Calculated properties

Compound & Theory & Remark & Result \\
\hline
Ba3Ti/amorphous Al2O3 & r2SCAN meta-GGA & a learned potential made the glass & work function of the separated electrode 2.289 eV \\
Ba3W on amorphous Al2O3 & r2SCAN meta-GGA & a learned potential made the glass & work function of the separated electrode 2.248 eV \\
largely disordered LuPt on amorphous Al2O3 with 2 O/nm² between them & r2SCAN meta-GGA & a learned potential made the glass & work function of the separated electrode 3.471 eV; unrelaxed Wad 3.470 J m⁻² \\
crystalline Nb3HfN4 on amorphous Al2O3 with 2 O/nm² between them & r2SCAN meta-GGA & a learned potential made the glass & work function of the separated electrode 4.732 eV; unrelaxed Wad 3.110 J m⁻² \\
crystalline CrIr/amorphous HfO2, with 7 interfacial O atoms per nm² & r2SCAN meta-GGA & a learned potential made the glass & work function of the separated electrode 6.013 eV; unrelaxed Wad 2.413 J m⁻² \\
Mg3Ti/amorphous HfSiO4 & r2SCAN meta-GGA & a learned potential made the glass & work function of the separated electrode 3.289 eV \\
In on amorphous Al2O3 & r2SCAN meta-GGA & a learned potential made the glass & work function of the separated electrode 3.884 eV; unrelaxed Wad 0.400 J m⁻² \\
crystalline Pt3Ag/amorphous ZrO2, with 2 interfacial O atoms per nm² & r2SCAN meta-GGA & a learned potential made the glass & work function of the separated electrode 6.016 eV; unrelaxed Wad 1.912 J m⁻² \\